Formula & Space group & System & Method & Remark & Result \\
\hline
SrPt$_2$In$_2$ & I4/mmm, No. 139 & - & r²SCAN & - & DOS at E$_F$ with SOC 0.50 per eV per atom \\
C$_7$H$_{15}$ClN$_2$O & P2$_1$, No. 4 & - & r²SCAN+rVV10 & - & number of 2p electrons per nitrogen atom in filled states 3.0; DOS-weighted average of E − E$_{VBM}$ over occupied N 2p states -3.73 eV; number of 3p electrons per chlorine atom in filled states 5.7; DOS-weighted average of E − E$_{VBM}$ over occupied Cl 3p states -0.23 eV \\
Ca$_2$W$_3$O$_8$ & Cm, No. 8 & - & r²SCAN+U & - & total (electronic + ionic) dielectric constant 13.2 \\
CoAu6Al & P4/mmm & - & TM & not the ground state & net magnetic moment μ 0.00 Bohr magnetons per atom \\
film of P6$_3$/mmc Cr$_2$AlC(0001) on P6$_3$/m Si$_3$N$_4$(0001) & - & - & r²SCAN+rVV10 & - & shortest interfacial contact distance 2.04 Å; interface dipole potential step ΔV -0.291 eV \\
TiNiCuAl & F-43m & at 12 GPa & DFT-LDA & - & density of states N(E) averaged over approximately E$_F$ ± 0.2 eV 0.462 states/eV per atom; Fermi-surface average of v$_F$ 3.245 10⁵ m/s \\
AgAlSiSe$_4$ & I$\bar{4}$, No. 82 & F-on-Se substitution (F$_{\mathrm{Se}}$) & r²SCAN+rVV10 with HSE06 band edges & - & ε(1+/0) − E$_v$ 1.25 eV; E$_c$ − ε(1+/0) 1.69 eV; ε(0/1−) − E$_v$ 1.29 eV; E$_c$ − ε(0/1−) 1.64 eV \\
Li$_5$La$_5$Si$_4$N$_{12}$ & P$\bar{4}$b2, No. 117 & - & r²SCAN & - & ab-plane effective electron mass 2.9 m₀; electron effective mass along the c axis 0.81 m₀ \\